| Formula | Theory | Remark | κAF(300 K) [W/mK] | 300 K thermal diffusivity [mm²/s] |
|---|---|---|---|---|
| amorphous lead-germanium-arsenic-selenium (11.4 at.% Pb, 4.3 at.% Ge, 25.7 at.% As and 58.6 at.% Se) | r²SCAN+rVV10 | a learned potential made the glass; this method failed its lab check; its conductivities tend to be low | 0.152 | 0.110 |
| amorphous In23.2Zn9Sn5.3Ga3.3O59.3 | r²SCAN+rVV10 | a learned potential made the glass; this method failed its lab check; its conductivities tend to be low | 0.783 | 0.310 |
| amorphous Si0.625N0.375:H (28 at.% H, ρ = 1.981 g/cm³) | r²SCAN+rVV10 | a learned potential made the glass; this method failed its lab check; its conductivities tend to be low | 0.579 | 0.351 |
| amorphous Si19.4Al12.7La5.2O56.4N6.3 | r²SCAN+rVV10 | a learned potential made the glass; this method failed its lab check; its conductivities tend to be low | 0.849 | 0.430 |
| amorphous Hf31.5Sc3.1O60.8N4.6 | r²SCAN+rVV10 | a learned potential made the glass; this method failed its lab check; its conductivities tend to be low | 0.831 | 0.327 |
| amorphous Sb50Ge17Se33 | r²SCAN+rVV10 | a learned potential made the glass; this method failed its lab check; its conductivities tend to be low | 0.157 | 0.118 |
| amorphous Si30.2Y10.6O24.9N34.3 | r²SCAN+rVV10 | a learned potential made the glass; this method failed its lab check; its conductivities tend to be low | 0.896 | 0.440 |
| amorphous Al45Y24Si19Hf12 oxide | r²SCAN+rVV10 | a learned potential made the glass; this method failed its lab check; its conductivities tend to be low | 0.884 | 0.385 |
| amorphous tin-germanium-silicon-tellurium (13 at.% Sn, 13 at.% Ge, 11 at.% Si and 63 at.% Te) | r²SCAN+rVV10 | a learned potential made the glass; this method failed its lab check; its conductivities tend to be low | 0.133 | 0.114 |
| amorphous Si67Zr17Al9Ca7 oxynitride with 28% N | r²SCAN+rVV10 | a learned potential made the glass; this method failed its lab check; its conductivities tend to be low | 0.894 | 0.440 |
| amorphous Nb16Hf8La8O68 | r²SCAN+rVV10 | a learned potential made the glass; this method failed its lab check; its conductivities tend to be low | 0.723 | 0.319 |
| amorphous Al21.9Hf11.3Ta3.3O63.6 | r²SCAN+rVV10 | a learned potential made the glass; this method failed its lab check; its conductivities tend to be low | 0.912 | 0.368 |
| amorphous Hf26Sc11.7O48N14.3 | r²SCAN+rVV10 | a learned potential made the glass; this method failed its lab check; its conductivities tend to be low | 0.836 | 0.333 |
| amorphous Sn17.3Zn7.5W6.8Ga2.4O66 | r²SCAN+rVV10 | a learned potential made the glass; this method failed its lab check; its conductivities tend to be low | 0.695 | 0.291 |